DFT results

Compound & Space group & Method & Reflectance (λ = 450 nm) [%] & Reflectance (λ = 550 nm) [%] & Reflectance (λ = 633 nm) [%] & Reflectance (λ = 650 nm) [%] \\
\hline
LaScPd$_{2}$Zn$_{2}$ & P$\bar{3}$m1 & r²SCAN & 43 & 50 & 62 & 63 \\
ScAlSn & Cmcm & r²SCAN & 55 & 52 & 54 & 54 \\
Sm-type Tm & - & r²SCAN & 52 & 52 & 55 & 55 \\
YScCu$_{2}$Ga$_{2}$ & P$\bar{3}$m1 & r²SCAN & 39 & 47 & 57 & 59 \\
TiNi$_{2}$Pt & Cmcm & r²SCAN & 64 & 63 & 65 & 65 \\
Mg$_{3}$Pd$_{2}$AuGa$_{3}$ & P$\bar{6}$2m & r²SCAN & 52 & 72 & 78 & 78 \\
Ag$_{6}$Au$_{5}$Sb & C2/m & r²SCAN & 60 & 71 & 78 & 79 \\
MgZn & Cmcm & r²SCAN & 83 & 79 & 78 & 78 \\